Task: estimate the r2SCAN meta-GGA result for silver dimolybdate (P-1, #2).
Answer: E_above_hull 0.0 meV per atom, crystal binding energy relative to isolated atoms 4.95 eV/atom and ρ 5.90 g/cm^3

Task: estimate the r2SCAN meta-GGA result for ammonium dihydrogen arsenate (I-42d, #122).
Answer: E_above_hull 52 meV per atom, crystal binding energy relative to isolated atoms 3.67 eV/atom and ρ 2.40 g/cm^3
Experimentally, it has a density of 2.31 g/cm³ (single crystal).

Task: estimate the r2SCAN meta-GGA result for AmB4O7 (Pmn2_1, #31).
Answer: E_above_hull 0.0 meV per atom, crystal binding energy relative to isolated atoms 6.63 eV/atom, ρ 6.50 g/cm^3 and E_form (SOC) -2.692 eV/atom

Task: estimate the r2SCAN meta-GGA result for Sr2B5O9(OH) (P2_1/c, #14).
Answer: E_above_hull 0.0 meV per atom, crystal binding energy relative to isolated atoms 6.37 eV/atom and ρ 3.35 g/cm^3